Q: What does DFT (r2SCAN) give for TlAl3S5 (C2/m, #12)?
A: The density of states effective mass for electrons is 2.3 mₑ, the effective density of states in the conduction band at 300 K is 8.5e+19 cm^-3, the energy separation to the next conduction band is 0.01 eV, the effective mass of a hole (m*h) is 0.98 mₑ, the hole density-of-states effective mass is 1.3 mₑ and the effective valence band density of states (300 K) is 3.5e+19 cm^-3.

Q: What does DFT (r2SCAN) give for MgGaAlO4 (P4122, #91)?
A: The density of states effective mass for electrons is 0.36 mₑ, the effective density of states in the conduction band at 300 K is 5.3e+18 cm^-3, the energy separation to the next conduction band is 2.10 eV, the effective mass of a hole (m*h) is 2.5 mₑ, the hole density-of-states effective mass is 9.1 mₑ and the effective valence band density of states (300 K) is 6.9e+20 cm^-3.

Q: What does r2SCAN+U+rVV10 give for Ti3SIBr6 (P3m1, #156)?
A: The density of states effective mass for electrons is 2.1 mₑ, the effective density of states in the conduction band at 300 K is 7.7e+19 cm^-3, the energy difference from the first conduction band to the next with the same spin is 0.23 eV, the separation between Ec↑ and Ec↓ is 0.70 eV, the effective mass of a hole (m*h) is 4.5 mₑ and the hole density-of-states effective mass is 5.0 mₑ.

Q: What does r2SCAN+U+rVV10 give for PbMnCl6 (C2/c, #15)?
A: The density of states effective mass for electrons is 1.4 mₑ, the effective density of states in the conduction band at 300 K is 4e+19 cm^-3, the energy difference from the first conduction band to the next with the same spin is 0.04 eV, the separation between Ec↑ and Ec↓ is 1.70 eV, the effective mass of a hole (m*h) is 3.9 mₑ and the hole density-of-states effective mass is 3.6 mₑ.

Task: estimate the DFT (r2SCAN) result for MgGa2SiAs4 (I-42m).
Answer: density of states effective mass for electrons 0.16 mₑ, effective density of states in the conduction band at 300 K 1.5e+18 cm^-3, energy separation to the next conduction band 0.47 eV, effective mass of a hole (m*h) 0.44 mₑ, hole density-of-states effective mass 0.60 mₑ and effective valence band density of states (300 K) 1.2e+19 cm^-3

Task: estimate the r2SCAN+rVV10 result for ZrHI3 (Ima2, #46).
Answer: density of states effective mass for electrons 2.8 mₑ, effective density of states in the conduction band at 300 K 1.2e+20 cm^-3, energy separation to the next conduction band 0.06 eV, effective mass of a hole (m*h) 2.4 mₑ, hole density-of-states effective mass 3.6 mₑ and effective valence band density of states (300 K) 1.7e+20 cm^-3

Q: What does DFT (r2SCAN) give for RbGdO2 (R-3m)?
A: The density of states effective mass for electrons is 1.3 mₑ, the effective density of states in the conduction band at 300 K is 3.8e+19 cm^-3, the energy difference from the first conduction band to the next with the same spin is 0.59 eV, the effective mass of a hole (m*h) is 4.4 mₑ, the hole density-of-states effective mass is 8.9 mₑ and the effective valence band density of states (300 K) is 6.6e+20 cm^-3.

Q: What does DFT (r2SCAN) give for KAg3Cd(CN)6 (P312)?
A: The density of states effective mass for electrons is 0.75 mₑ, the effective density of states in the conduction band at 300 K is 1.6e+19 cm^-3, the energy separation to the next conduction band is 1.14 eV, the effective mass of a hole (m*h) is 1.8 mₑ, the hole density-of-states effective mass is 2.6 mₑ and the effective valence band density of states (300 K) is 1.1e+20 cm^-3.

Q: What does r2SCAN+rVV10 give for C6H6Br2Cl2CuN4 (C2/c, #15)?
A: The density of states effective mass for electrons is 16 mₑ, the effective density of states in the conduction band at 300 K is 1.6e+21 cm^-3, the energy difference from the first conduction band to the next with the same spin is 0.00 eV, the effective mass of a hole (m*h) is 5.6 mₑ, the hole density-of-states effective mass is 7.8 mₑ and the effective valence band density of states (300 K) is 5.5e+20 cm^-3.

Task: estimate the r2SCAN+rVV10 result for Tl3LaCe2Se6 (C2/m, #12).
Answer: density of states effective mass for electrons 17 mₑ, effective density of states in the conduction band at 300 K 1.7e+21 cm^-3, energy difference from the first conduction band to the next with the same spin 0.00 eV, hole density-of-states effective mass 32 mₑ, effective valence band density of states (300 K) 4.5e+21 cm^-3 and ΔE to next VB (same spin) 0.63 eV

Q: What does DFT (r2SCAN) give for Ca3SeF3 (R-3)?
A: The density of states effective mass for electrons is 2.3 mₑ, the effective density of states in the conduction band at 300 K is 8.8e+19 cm^-3, the energy separation to the next conduction band is 0.50 eV, the effective mass of a hole (m*h) is 5.0 mₑ, the hole density-of-states effective mass is 12 mₑ and the effective valence band density of states (300 K) is 1.1e+21 cm^-3.

Task: estimate the r2SCAN+U result for Tm2V2O7 (Fd-3m).
Answer: density of states effective mass for electrons 0.57 mₑ, effective density of states in the conduction band at 300 K 1.1e+19 cm^-3, energy difference from the first conduction band to the next with the same spin 0.00 eV, separation between Ec↑ and Ec↓ 1.00 eV, effective mass of a hole (m*h) 6.7 mₑ and hole density-of-states effective mass 16 mₑ

Task: estimate the r2SCAN+rVV10 result for Rb2SiSe4 (C2/m, #12).
Answer: density of states effective mass for electrons 1.8 mₑ, effective density of states in the conduction band at 300 K 5.9e+19 cm^-3, energy separation to the next conduction band 0.34 eV, effective mass of a hole (m*h) 1.2 mₑ, hole density-of-states effective mass 2.7 mₑ and effective valence band density of states (300 K) 1.1e+20 cm^-3

Task: estimate the DFT (r2SCAN) result for BiScUO6 (P-31c, #163).
Answer: density of states effective mass for electrons 24 mₑ, effective density of states in the conduction band at 300 K 3e+21 cm^-3, energy separation to the next conduction band 0.00 eV, effective mass of a hole (m*h) 1.3 mₑ, hole density-of-states effective mass 1.5 mₑ and effective valence band density of states (300 K) 4.5e+19 cm^-3

Q: What does r2SCAN+rVV10 give for C2H4Cl2Pt (P-1, #2)?
A: The density of states effective mass for electrons is 3.8 mₑ, the effective density of states in the conduction band at 300 K is 1.9e+20 cm^-3, the energy separation to the next conduction band is 0.00 eV, the effective mass of a hole (m*h) is 26 mₑ, the hole density-of-states effective mass is 13 mₑ and the effective valence band density of states (300 K) is 1.2e+21 cm^-3.

Task: estimate the DFT (r2SCAN) result for RbAg3Cd4F12 (Im-3, #204).
Answer: density of states effective mass for electrons 0.46 mₑ, effective density of states in the conduction band at 300 K 7.9e+18 cm^-3, energy separation to the next conduction band 3.82 eV, effective mass of a hole (m*h) 31 mₑ, hole density-of-states effective mass 24 mₑ and effective valence band density of states (300 K) 3e+21 cm^-3

Task: estimate the DFT (r2SCAN) result for SbP4O12 (C2/c).
Answer: density of states effective mass for electrons 8.7 mₑ, effective density of states in the conduction band at 300 K 6.4e+20 cm^-3, energy difference from the first conduction band to the next with the same spin 0.00 eV, effective mass of a hole (m*h) 30 mₑ, hole density-of-states effective mass 17 mₑ and effective valence band density of states (300 K) 1.8e+21 cm^-3

Q: What does DFT (r2SCAN) give for chalcopyrite-type AgFeS2?
A: The density of states effective mass for electrons is 1.4 mₑ, the effective density of states in the conduction band at 300 K is 4.1e+19 cm^-3, the energy difference from the first conduction band to the next with the same spin is 0.17 eV, the effective mass of a hole (m*h) is 1.1 mₑ, the hole density-of-states effective mass is 1.9 mₑ and the effective valence band density of states (300 K) is 6.4e+19 cm^-3.

Q: What does r2SCAN+rVV10 give for C3H6AgClN4 (Pnma, #62)?
A: The density of states effective mass for electrons is 5.2 mₑ, the effective density of states in the conduction band at 300 K is 3e+20 cm^-3, the energy separation to the next conduction band is 0.00 eV, the effective mass of a hole (m*h) is 3.7 mₑ, the hole density-of-states effective mass is 9.5 mₑ and the effective valence band density of states (300 K) is 7.4e+20 cm^-3.

Q: What does DFT (r2SCAN) give for NdP5O14 (P21/c, #14)?
A: The density of states effective mass for electrons is 0.57 mₑ, the effective density of states in the conduction band at 300 K is 1.1e+19 cm^-3, the energy separation to the next conduction band is 0.33 eV, the effective mass of a hole (m*h) is 26 mₑ, the hole density-of-states effective mass is 11 mₑ and the effective valence band density of states (300 K) is 9.7e+20 cm^-3.

Task: estimate the DFT (r2SCAN) result for Ag3RuI2F6 (C2/m, #12).
Answer: density of states effective mass for electrons 20 mₑ, effective density of states in the conduction band at 300 K 2.3e+21 cm^-3, energy difference from the first conduction band to the next with the same spin 0.00 eV, effective mass of a hole (m*h) 1.0 mₑ, hole density-of-states effective mass 0.99 mₑ and effective valence band density of states (300 K) 2.5e+19 cm^-3

Q: What does r2SCAN+rVV10 give for (NH4)4Rh(NO3)Cl6 (R32, #155)?
A: The density of states effective mass for electrons is 5.7 mₑ, the effective density of states in the conduction band at 300 K is 3.4e+20 cm^-3, the energy separation to the next conduction band is 0.28 eV, the effective mass of a hole (m*h) is 8.4 mₑ, the hole density-of-states effective mass is 17 mₑ and the effective valence band density of states (300 K) is 1.8e+21 cm^-3.

Q: What does r2SCAN+rVV10 give for C10H16Cl4N6Pd (P-1, #2)?
A: The density of states effective mass for electrons is 7.9 mₑ, the effective density of states in the conduction band at 300 K is 5.6e+20 cm^-3, the energy separation to the next conduction band is 1.43 eV, the effective mass of a hole (m*h) is 5.3 mₑ, the hole density-of-states effective mass is 6.5 mₑ and the effective valence band density of states (300 K) is 4.2e+20 cm^-3.

Task: estimate the r2SCAN+rVV10 result for CsK3Cu2As2 (Pm, #6).
Answer: density of states effective mass for electrons 0.41 mₑ, effective density of states in the conduction band at 300 K 6.5e+18 cm^-3, energy separation to the next conduction band 0.63 eV, effective mass of a hole (m*h) 4.5 mₑ, hole density-of-states effective mass 6.3 mₑ and effective valence band density of states (300 K) 4e+20 cm^-3